Calculated properties

Calculations on Tl2Cu3FeTe4 (space group C222) with r2SCAN+rVV10 yield an a-axis hole effective mass of 0.61 m_0, a m*$_h$,∥c of 0.85 m_0 and a hole effective mass along [010] of 1.1 m_0.
Calculations on Ti$_2$WSi$_2$ (space group P4/mbm) with DFT (r2SCAN) yield a N(E$_F$) of 0.31 per eV per atom.
With r2SCAN+rVV10 and r2SCAN, we obtain for Sb$_2$TeS$_2$ (space group R3m) a vibrational frequency with the highest IR intensity of 77 cm-1, an integrated IR intensity (strongest peak) of 4376 km/mol, an infrared intensity sum of 6075 km/mol and a maximum polar-mode LO frequency ω$_{LO}$ of 254 cm-1.
Calculations on HfIr$_2$Si$_2$ (space group I4/mmm) with DFT (r2SCAN) yield a quadrupole asymmetry parameter for hafnium of 0.00, an electric field gradient V$_{zz}$ at Si of -1.01 ×10²¹ V/m² and a quadrupole asymmetry parameter for silicon of 0.00.